* Ce3 N8 Np1 Sr4 [R-3m, rhombohedral]: DFT (r2SCAN) CBM effective mass 3.70 m_0